Mg8Zn (space group I4/mmm); r²SCAN; shear modulus 14.3 GPa; Young's modulus 38.5 GPa; Poisson ratio 0.35; density 2.24 g/cm³; hydrostatic bulk modulus 41.9 GPa; universal anisotropy index 5.2
Fe2IrGa (space group F-43m); r²SCAN; shear modulus 49 GPa
GaPdY2 (space group P21/m); r²SCAN; shear modulus 24.5 GPa; Young's modulus 66.1 GPa; Poisson ratio 0.35; density 6.37 g/cm³; hydrostatic bulk modulus 71.1 GPa; universal anisotropy index 2.6
TiHf2N3 (space group P-3m1); r²SCAN; shear modulus 176 GPa; Young's modulus 435 GPa
Pd13Ge2 (space group P-1); r²SCAN; shear modulus 32.8 GPa; Young's modulus 92.2 GPa; Poisson ratio 0.41; density 11.3 g/cm³; hydrostatic bulk modulus 166 GPa; universal anisotropy index 6.5
Os2MgO6 (space group P42/mnm); r²SCAN; shear modulus 91 GPa
double perovskite TaScBa2O6 (space group Fm-3m); r²SCAN; shear modulus 103 GPa; Young's modulus 255 GPa
Al6PdSr (space group P4/mmm); r²SCAN; shear modulus 46.1 GPa; Young's modulus 116 GPa; Poisson ratio 0.25; density 3.70 g/cm³; hydrostatic bulk modulus 77.8 GPa; universal anisotropy index 0.20
CoFe2Mn (space group I4/mmm); r²SCAN; shear modulus 85.8 GPa; Young's modulus 217 GPa; Poisson ratio 0.26; density 7.98 g/cm³; hydrostatic bulk modulus 151 GPa; universal anisotropy index 2.3
PbZrO3 (PZO) (space group P21/c); r²SCAN; shear modulus 41.3 GPa; Young's modulus 108 GPa; Poisson ratio 0.30; density 7.66 g/cm³; hydrostatic bulk modulus 90.0 GPa; universal anisotropy index 1.3 [measured: PbZrO3 (Pbam): density = 8.3 g/cm³; PbZrO3 (orthorhombic perovskite, Pbam): bulk modulus = 154 GPa]
Al6Ag6La (space group Immm); r²SCAN; shear modulus 42.5 GPa; Young's modulus 111 GPa; Poisson ratio 0.31; density 6.77 g/cm³; hydrostatic bulk modulus 94.8 GPa; universal anisotropy index 0.27
Ti2Ni3Pt3 (space group Pmmm); r²SCAN; shear modulus 116 GPa; Young's modulus 299 GPa; Poisson ratio 0.29; density 13.4 g/cm³; hydrostatic bulk modulus 235 GPa; universal anisotropy index 0.30
SrCaAu2In4 (space group Amm2); r²SCAN; shear modulus 31.7 GPa; Young's modulus 80.5 GPa; Poisson ratio 0.27; density 8.29 g/cm³; hydrostatic bulk modulus 57.8 GPa; universal anisotropy index 0.55
Al3Co4Ta (space group I4/mmm); r²SCAN; shear modulus 119 GPa; Young's modulus 297 GPa
NaGe2N3 (space group Cmc21); r²SCAN; shear modulus 85.5 GPa; Young's modulus 216 GPa; Poisson ratio 0.26; density 4.78 g/cm³; hydrostatic bulk modulus 152 GPa; universal anisotropy index 0.26
C12H24Br2FeN24O6 (space group P-1); r²SCAN+rVV10; shear modulus 10.9 GPa; Young's modulus 28.6 GPa; Poisson ratio 0.31; density 2.00 g/cm³; hydrostatic bulk modulus 19.1 GPa; universal anisotropy index 6.5